Simulation summary

r2SCAN meta-GGA run on GeNi4Zn3 (space group I4/mmm) finished: volume of the unit cell = 187.3 Å³, number of atoms in the cell = 16
r2SCAN meta-GGA run on Al3AsIn2Sb4 (space group R3m) finished: volume of the unit cell (hexagonal axes) = 909.3 Å³, number of formula units Z = 3, volume per atom = 30.31 Å³
SevenNet-0 (machine-learned potential) run on CaCu2F8Sr (space group I422) finished: volume of the unit cell (24 atoms) = 332.7 Å³
r2SCAN+rVV10 run on Ni2PdI6 (space group P-31m) finished: volume of the unit cell (Z = 1) = 266.8 Å³
r2SCAN meta-GGA run on CsCuF5 (space group Immm) finished: volume of the unit cell (Z = 2) = 226.8 Å³
GGA-PBEsol run on MnO4Sb (space group P2/c) finished: volume of the unit cell (Z = 2) = 129.9 Å³
GGA-PBEsol run on HgMnZn3Zr (space group R3m) finished: volume of the unit cell (hexagonal axes) = 283.9 Å³, number of atoms in the cell = 18
GGA-PBEsol run on AgAl2Co (space group P4/mmm) finished: volume of the unit cell (Z = 1) = 54.47 Å³
GGA-PBEsol run on Ca2O4Pt (space group Pbam) finished: volume of the unit cell (14 atoms) = 173.2 Å³, volume per atom = 12.37 Å³
PET-OMat-S (machine-learned potential) run on CaCoFeSb2 (space group I-4m2) (remark: not the ground state) finished: volume of the unit cell = 202.6 Å³, number of atoms in the cell = 10
DFT-LDA run on O2SnZn (space group Pm) finished: volume of the unit cell = 172.3 Å³, number of atoms in the cell = 12
PET-OMAD-S (machine-learned potential) run on LiMgSn (space group P63/mmc) finished: volume of the unit cell (6 atoms) = 129.4 Å³
HSE06 hybrid DFT run on As5B3GaIn (space group Cm) finished: volume of the unit cell (Z = 2) = 353.5 Å³, volume per atom = 17.67 Å³
r2SCAN+U run on CrIn2O3 (space group P-1) finished: volume of the unit cell (Z = 8) = 706.6 Å³, volume per atom = 14.72 Å³
BEEF-vdW run on Co2TiGa (space group Fm-3m) finished: volume of the unit cell = 200.8 Å³, number of formula units Z = 4
r2SCAN meta-GGA run on Ga2InLa2 (space group Pmmm) finished: volume of the unit cell = 269.4 Å³, number of formula units Z = 2, volume per atom = 26.94 Å³
LAK run on AlNSn3 (space group Pm-3m) finished: volume of the unit cell = 109.2 Å³, number of formula units Z = 1, volume per atom = 21.83 Å³
r2SCAN meta-GGA run on Li2YScSeS3 (space group Pm) finished: volume of the unit cell (8 atoms) = 158.9 Å³
vdW-DF2 run on rocksalt uranium(II) oxide finished: volume of the unit cell (8 atoms) = 127.6 Å³
HSE06 hybrid DFT run on AuPd (space group P-6m2) finished: volume of the unit cell (Z = 1) = 32.57 Å³
r2SCAN meta-GGA run on Ru3Al2B2 (space group Cmmm) finished: volume of the unit cell (14 atoms) = 155.7 Å³, volume per atom = 11.12 Å³
GGA-PBEsol run on Na4CuBr5 (space group R3m) finished: volume of the unit cell (hexagonal axes, Z = 3) = 933.1 Å³
rev-vdW-DF2 run on C2Si2SnTi (space group P3m1) finished: volume of the unit cell = 86.12 Å³, number of atoms in the cell = 6
r2SCAN-L run on SiTi3 (space group Pm-3n) finished: volume of the unit cell = 123.7 Å³, number of atoms in the cell = 8
Stillinger-Weber (force field) run on SSe2Zn3 (space group I-4m2) finished: volume of the unit cell (Z = 2) = 262.7 Å³, volume per atom = 21.89 Å³
PBEsol0 run on Na2AgF3 (space group P-3m1) finished: volume of the unit cell (6 atoms) = 76.93 Å³
HSE06 hybrid DFT run on Ag2B2SeTe3 (space group C2) finished: volume of the unit cell (16 atoms) = 364.7 Å³
bond-order (force field) run on Cd6Se5Te (space group R3) finished: volume of the unit cell (hexagonal axes) = 1025 Å³, number of atoms in the cell = 36, volume per atom = 28.48 Å³
GGA-PBE run on B3Co2Ni2 (space group C2/c) finished: volume of the unit cell = 234.6 Å³, number of atoms in the cell = 28
GGA-PBEsol run on As3B4Ga2N3 (space group P3m1) finished: volume of the unit cell = 133.6 Å³, number of atoms in the cell = 12
r2SCAN+U run on Ag7CuF12 (space group P-1) finished: volume of the unit cell (Z = 1) = 282.8 Å³
rVV10 run on C4F6 (space group R-3m) (remark: doubtful: two programs disagree under rVV10) finished: volume of the unit cell (hexagonal axes) = 399.2 Å³, number of formula units Z = 3, volume per atom = 13.31 Å³